Calculated properties

Formula; Space group; Functional; Result
InBaSi; P3m1, trigonal; PBE; "unit-cell volume (3 atoms) 93.30 Å³; volume per atom 31.10 Å³"
LiSc3Zn8; Pmmm; r2SCAN+rVV10; "unit cell volume 198.2 Å³; number of atoms in the cell 12"
SnCrNaO4; Imma, orthorhombic; PBE+U; "cell volume V 359.5 Å³; number of atoms in the cell 28; volume per atom 12.84 Å³"
Ru2Si3; Pbcn, orthorhombic; PBEsol; volume of the unit cell (Z = 8) 545.8 Å³
Si2Se3; P-31m, trigonal; r2SCAN; "unit cell volume 280.2 Å³; number of formula units Z 2"
Sr3Lu2O6; R-3c; r2SCAN; conventional cell volume (hexagonal axes, Z = 6) 1015 Å³
VGaO4; Fd-3m, cubic; HSE06; "cell volume (48 atoms) 548.1 Å³; volume per atom 11.42 Å³"
In5Ir2; P63/mmc, hexagonal; r2SCAN; "cell volume V 563.4 Å³; number of formula units Z 4"
AlAg; Cmcm, orthorhombic; r2SCAN; volume of the conventional unit cell (8 atoms) 133.7 Å³
Si3Te5Se; P21/c, monoclinic; r2SCAN; cell volume V (36 atoms) 1191 Å³
W3TaS4Se4; Imm2, orthorhombic; r2SCAN+D3(BJ); unit-cell volume (24 atoms) 471.0 Å³
AlPt4Ti; Cmmm, orthorhombic; r2SCAN; "cell volume 180.7 Å³; number of formula units Z 2; volume per atom 15.06 Å³"